Calculations on Sr6AsP2I3 (space group C2/m) with r2SCAN+rVV10 yield an energy above the convex hull of 0.0 meV atom⁻¹, a cohesive energy Ec of 3.87 eV per atom, a crystal density of 4.18 g/cc and a formation energy per atom including spin-orbit coupling of -1.682 eV per atom.
With DFT-r2SCAN, we obtain for Ti2Fe3Al (space group P4/mmm) an atomic volume of 12 A^3/atom.
With DFT-HSE06, we obtain for InAlSe3 (space group Cc) an atomic volume of 28 A^3/atom.
Calculations on TaMo3N4 (space group P-3m1) with DFT-HSE06 yield an incompressibility of 388 GPa.
With r2SCAN+DMFT at 600 K with U = 7 eV and a fixed double counting, paramagnetic, we obtain for Ni4Pd4Cu (space group I4/mmm) (u: 7.0, double counting: fixed, bands: r2scan, kelvin: 600) a paramagnetic DMFT band gap of 0.0 eV, a largest persistent on-site moment along one axis in the paramagnetic DMFT solution of 0.43 μB and a highest DMFT-calculated instantaneous local moment along the quantization axis of 1.05 μB.
Calculations on Sc4AuGeC (space group Cmcm) with DFT-r2SCAN yield a calculated band gap Eg of 0.0 eV.
Calculations on F on O's site in Ca3WO6 (space group P21/c) (site 4e at 0.26 0.73 0.43) with r2SCAN with HSE06 band edges (remark: further charges may be stable) yield a 300 K emission peak width (FWHM) for capture of a VBM hole by the 0 charge state of 0.71 eV.
Calculations on the TaO2 (110)/Sr3SiO (010) interface with r2SCAN+rVV10 yield a shortest interatomic distance across the interface of 1.90 Å.
Calculations on a-Si12Te49Se39 with r2SCAN+rVV10 (remark: a learned potential made the glass; its conductivities tend to be high) yield a Cahill-Pohl minimum thermal conductivity at 300 K of 0.23 W m-1 K-1, a Cahill-Pohl minimum thermal conductivity at high temperature of 0.23 W m-1 K-1, a longitudinal speed of sound of 2.11 km/s and a shear sound velocity of 1.12 km/s.
Calculations on a N dopant on an O site (N_O) in BaAl2O(BO3)2 (space group R32) (on the 18f position with (x, y, z) = (0.03, 0.57, 0.93)) with DD-RSH-CAM yield an E(+/0) - E_VBM of 2.97 eV, an E_CBM - E(+/0) of 6.28 eV, an E(0/-) - E_VBM of 5.38 eV and an E_CBM - E(0/-) of 3.87 eV.
Calculations on Sb(0001) on Ta2C(0001) (anti-CdI2 structure) with r2SCAN+rVV10 yield an ideal work of separation (W_sep) of 1.95 J/m2, a W_adh (upper limit 2 × metal surface energy) of 0.60 J/m2, a contact angle θ of 0 degrees and an interfacial distance of 2.40 Å.
Calculations on a (001)-oriented NbSn surface (space group Cmcm) (4.4 Å thin film) with MS-PBEl (remark: doubtful: it includes the strain energy of another functional's geometry) yield a surface energy per unit area of 1.7 J/m2.
With DFT-r2SCAN, we obtain for SnGeSiO6 (space group P312) a shear modulus of elasticity of 144 GPa and a modulus of elasticity of 362 GPa.
Calculations on CuAl on β-Ga2O3(001) with r2SCAN with HSE06 band edges (remark: this method failed its lab check) yield a barrier height ΦBn of 0.01 eV and a barrier height ΦBp of 4.17 eV.
Calculations on Ho4Zn5Ge6 (space group Cmc21) with DFT-r2SCAN yield a product of resistivity and electron mean free path along the least favourable axis of 209 ×10⁻¹⁶ Ω m².
With MACE-MPA-0+D3(BJ) (machine-learned potential), we obtain for Bi3SbTe4S2 (space group Pm) an atomic volume of 31 A^3/atom.